Within r2SCAN meta-GGA, DyCuS2 (space group Pnma) (at 300 K) is found to have a median phonon MFP for thermal transport of 31 nm, a median velocity of the phonons responsible for heat conduction of 2.1 km/s and a thermal-conductivity-weighted median phonon lifetime of 13 ps.
Within r2SCAN+U, KCr(SO4)2 (space group P-3) (at 300 K) is found to have a median velocity of the phonons responsible for heat conduction of 3.0 km/s and a thermal-conductivity-weighted median phonon lifetime of 2.7 ps.
Within r2SCAN meta-GGA, elpasolite BiBr₆Cs₂Na is found to have a band gap Eg neglecting spin-orbit coupling (r2SCAN) of 3.49 eV.
Within r2SCAN+rVV10, Ag2BiAuCl6 (space group P1) is found to have a hull distance of 55 meV atom⁻¹, an energy of cohesion of 2.83 eV per atom, a mass per unit volume of 5.20 g/cm3 and a formation energy with SOC of -0.727 eV per atom.
Within r2SCAN meta-GGA, tetragonal BaGaRuZn₂ (space group P4/mmm) is found to have a modulus of rigidity of 32.6 GPa, an E-modulus of 85.3 GPa, a transverse contraction ratio of 0.31, a mass per unit volume of 6.34 g/cm3, an incompressibility K of 73.5 GPa and a universal anisotropic index of 4.3.
Within r2SCAN meta-GGA, hexagonal In₂RuZr₆ (space group P-62m) is found to have an abs(CQ) for In of 315 MHz and a highest ν_NQR(In) of 52.5 MHz.
Within r2SCAN meta-GGA, orthorhombic CaO₃PdSr (space group Imm2) is found to have an electron m* (∥ b) of 0.18 m₀, an electron effective mass along [001] of 3.4 m₀ and a me*[100] of 7.0 m₀.
Within r2SCAN meta-GGA, orthorhombic Ba₂CaCrN₄ (space group Pmmn) (remark: has imaginary modes; without LO-TO splitting) is found to have an ω_max(Γ) of 874 cm-1.
Within r2SCAN meta-GGA, monoclinic Ag₂CaF₈Ir (space group P2/m) is found to have a bare plasma frequency ωpl of 1.11 eV, an RMS Fermi velocity of 1.43 ×10⁵ m/s, a λ × ρ0 of 60.5 ×10⁻¹⁶ Ω m², a lowest Drude plasma frequency of 0.78 eV, a largest intraband plasma frequency of 1.54 eV and a resistivity–mean free path product along the best axis of 32.8 ×10⁻¹⁶ Ω m².
V2Ru3Ge (space group Cmmm) was studied in r2SCAN + SOC, where its spin magnetization equals 0.10 T.
Within HSE06 hybrid DFT, BaCaTi2O6 (space group Amm2) is found to have a computed band gap Eg of 3.66 eV.
SrMgZrPt2 (space group I-4m2) was studied in r2SCAN meta-GGA, where its average Sr Bader charge equals 1.39 e, its average Mg Bader charge equals 1.51 e, its average Zr Bader charge equals 1.47 e and its average Pt Bader charge equals -2.18 e.
Within MACE-MPA-0 (machine-learned potential), rhombohedral Hg₄S₄SeZn (space group R3m) (on the lattice of Cd4ZnS4Se) (remark: without LO-TO splitting) is found to have an ω_max(Γ) of 291 cm-1.
Within r2SCAN meta-GGA, orthorhombic La₃Mg₄Sn₄ (space group Immm) is found to have a mass per unit volume of 5.38 g/cm3.
cubic GeRu₂Zr (space group Fm-3m) was studied in HSE06 hybrid DFT, where its computed band gap Eg equals 0.64 eV.
Within r2SCAN meta-GGA, monoclinic GaO₅SbSr (space group C2/c) is found to have a conduction-band density-of-states effective mass of 0.35 m₀, an effective DOS Nc (T = 300 K) of 5.1e+18 per cm³, a ΔE to next CB of 2.98 eV, an effective mass of holes of 3.4 m₀, a mdh* of 6.3 m₀ and a 300 K effective density of valence-band states NV of 4e+20 per cm³.
A (001)-oriented surface of tetragonal Ca₂CoIn₈ (space group P4/mmm) was studied in r2SCAN meta-GGA, where its surface energy per unit area equals 0.63 J/m^2.
Ho at the Cu position in KCu2NbSe4 (space group Ama2) (site 4b at 0.25 0.39 0.25) was studied in r2SCAN+rVV10 with HSE06 band edges (remark: further charges may be stable; 4f levels left out), where its trap level Et − Ev (1+/2+) equals 0.96 eV, its trap depth Ec − Et (1+/2+) equals 1.25 eV, its trap level Et − Ev (0/1+) equals 1.50 eV, its trap depth Ec − Et (0/1+) equals 0.72 eV, its trap level Et − Ev (1−/0) equals 1.95 eV and its trap depth Ec − Et (1−/0) equals 0.26 eV.
Within r2SCAN meta-GGA, β-Si₂U (space group P6/mmm) is found to have a bare plasma frequency ωpl of 2.77 eV, an RMS Fermi velocity of 2.81 ×10⁵ m/s, a λ × ρ0 of 21.0 ×10⁻¹⁶ Ω m², a lowest Drude plasma frequency of 1.96 eV, a largest intraband plasma frequency of 3.09 eV and a resistivity–mean free path product along the best axis of 17.5 ×10⁻¹⁶ Ω m².
hexagonal AsCuRa (space group P6₃/mmc) was studied in r2SCAN+rVV10, where its density of states at the Fermi level with spin-orbit coupling equals 0.06 per eV per atom.
Within mTASK, hexagonal Ga₂Hf₆Rh (space group P-62m) is found to have a DOS within ~0.2 eV of EF of 0.809 states/eV per atom.
Within HSE06 + SOC, conduction electrons in rhombohedral PtSe₂ (space group R-3m) is found to have a Seebeck coefficient α for a doping density of 1e+18/cm³ at 900 K of -340 uV/K, a Seebeck coefficient α for a doping density of 1e+19/cm³ at 900 K of -493 uV/K, a Seebeck coefficient α for a doping density of 1e+20/cm³ at 900 K of -326 uV/K and a Seebeck coefficient α for a doping density of 1e+21/cm³ at 900 K of -147 uV/K.
Within PBEsol+DMFT at 600 K with a fixed double counting, vasilite (Pd₁₆S₇) is found to have a magnetic-ion share of the DMFT DOS at the gap edge where that share is smaller (0 if gapless or if a wide band sets the gap) of 0.00 %.
Within r2SCAN meta-GGA, tetragonal Al₂Ru₃Ta (space group P4/mmm) is found to have a main component Vzz of the EFG tensor at Ta of 6.12 ×10²¹ V/m², a tantalum electric field gradient (EFG) asymmetry parameter of 0.00, an abs(CQ) for Ta of 469 MHz, a highest ν_NQR(Ta) of 101 MHz, a main component Vzz of the EFG tensor at Al of -0.29 ×10²¹ V/m² and an aluminum electric field gradient (EFG) asymmetry parameter of 0.00.